Simulation summary

r2SCAN+SOC gives LaRh2GaGe (I4mm) a conventional cell volume of 187.8 Å³ and a number of formula units Z of 2.
rigid-ion Morse (force field) predicts that Mg$_2$ZnO$_3$ (P4/nmm) has a unit-cell volume of 112.4 Å³ and a number of formula units Z of 2.
MACE-MPA-0 (machine-learned potential) predicts that Ni$_5$Si (P$\bar{6}$2m) has a conventional cell volume of 64.71 Å³ and a number of atoms in the cell of 6.
r2SCAN+rVV10 predicts that TaNb$_2$Si$_6$ (P1) has a volume of the unit cell (Z = 2) of 259.9 Å³ and a volume per atom of 14.44 Å³.
PET-MAD-S 1.6 (machine-learned potential) gives Sr$_4$Cu$_4$AsPBi$_2$ (P$\bar{6}$m2) a conventional cell volume of 295.4 Å³ and a number of formula units Z of 1.
DFT (r2SCAN) predicts that TiAl (Pnma) has a conventional cell volume of 128.9 Å³ and a number of formula units Z of 4.
DFT (r2SCAN) gives Sc4ZnGa (P21/m) a volume of the unit cell of 245.5 Å³ and a number of formula units Z of 2.
rigid-ion Morse (force field) predicts that ZrO$_2$ (P4$_2$/nmc) (remark: doubtful) has a unit cell volume of 66.04 Å³ and a number of atoms in the cell of 6.
HSE06+D3(BJ) gives SbPOCl$_8$ (Pnma) a cell volume (44 atoms) of 1139 Å³.
DFT (r2SCAN) gives ZnBeO$_2$ (Pmc2$_1$) a unit-cell volume (8 atoms) of 72.80 Å³.
rev-vdW-DF2 predicts that Ge$_5$Sn (Imm2) has a unit cell volume (Z = 2) of 314.9 Å³.
r2SCAN+rVV10 predicts that Na$_3$PuTi$_2$Te$_6$ (C2/m) has a unit-cell volume of 685.9 Å³ and a number of formula units Z of 2.
r2SCAN+U predicts that HfTi2O6 (C2/m) has a cell volume V of 207.4 Å³, a number of atoms in the cell of 18 and a volume per atom of 11.52 Å³.
SevenNet-l3i5 (machine-learned potential) gives Ga$_2$TaBiO$_8$ (Cmmm) a unit cell volume (24 atoms) of 282.6 Å³ and a volume per atom of 11.77 Å³.
SevenNet-0 (machine-learned potential) gives Ga$_4$N$_3$F$_3$ (Cm) a unit-cell volume (20 atoms) of 232.7 Å³ and a volume per atom of 11.64 Å³.
DFT (r2SCAN) predicts that Cs$_2$AgSnAs$_2$Cl (I$\bar{4}$m2) has a unit cell volume (Z = 2) of 440.6 Å³.
PET-OMat-S (machine-learned potential) gives RbMgAgTe$_2$ (I$\bar{4}$m2) a volume of the unit cell (Z = 2) of 330.2 Å³.
r2SCAN+U predicts that BiCrNbO$_6$ (Cmm2) has a unit cell volume of 438.5 Å³ and a number of formula units Z of 4.
DFT (r2SCAN) predicts that VBPO (P4/nmm) has a cell volume V (8 atoms) of 100.1 Å³.
hybrid DFT (HSE06) gives WPd$_3$Cu$_2$ (P4/mmm) a cell volume V of 83.75 Å³ and a number of atoms in the cell of 6.
DFT (r2SCAN) gives Ti$_7$C$_6$ (P$\bar{1}$) a cell volume V (Z = 3) of 427.8 Å³.
DFT (r2SCAN) gives MgCd4S2Se3 (R3m) a volume of the conventional unit cell (hexagonal axes) of 807.4 Å³ and a number of atoms in the cell of 30.
DFT (PBEsol) gives W$_7$Ir (Pm$\bar{3}$) a unit-cell volume (8 atoms) of 124.9 Å³.
DFT (r2SCAN) gives Rb3LuSi2O7 (P63/mmc) a volume of the conventional unit cell of 409.2 Å³, a number of formula units Z of 2 and a volume per atom of 15.74 Å³.